{"compound": "Fe6Ge2P", "space_group": "P-62m", "method": "r2SCAN", "NN Fe–P separation [Å]": 2.22, "NN Fe–Ge separation [Å]": 2.42}
{"compound": "monoclinic Ba5(AsO4)3S", "space_group": "P21/m, monoclinic", "method": "r2SCAN", "NN As–O separation [Å]": 1.69, "NN Ba–O separation [Å]": 2.60, "NN O–S separation [Å]": 3.23}
{"compound": "orthorhombic LaY5Rh6", "space_group": "Immm, orthorhombic", "method": "r2SCAN", "NN Y–Rh separation [Å]": 2.91, "NN La–Rh separation [Å]": 3.01}
{"compound": "tetragonal La2Pt3GaAl4", "space_group": "P-4m2, tetragonal", "method": "r2SCAN", "NN Pt–Al separation [Å]": 2.49, "NN Ga–Al separation [Å]": 2.58, "NN La–Al separation [Å]": 3.30}
{"compound": "matlockite-type barium fluorobromide", "method": "r²SCAN+rVV10", "NN Ba–F separation [Å]": 2.66, "NN Ba–Br separation [Å]": 3.39}
{"compound": "TiMoTe3F", "space_group": "P3m1", "method": "r²SCAN+rVV10", "NN Ti–F separation [Å]": 2.27, "NN Mo–Te separation [Å]": 2.70, "NN Ti–Te separation [Å]": 2.74}
{"compound": "tetragonal YSc2MgC", "space_group": "P4/mmm, tetragonal", "method": "r2SCAN", "NN Sc–C separation [Å]": 2.30, "NN Y–C separation [Å]": 2.52, "NN Y–Mg separation [Å]": 3.25}
{"compound": "monoclinic YIn2AlS6", "space_group": "C2/c, monoclinic", "method": "r²SCAN+rVV10", "NN Al–S separation [Å]": 2.25, "NN In–S separation [Å]": 2.47, "NN Y–S separation [Å]": 2.72}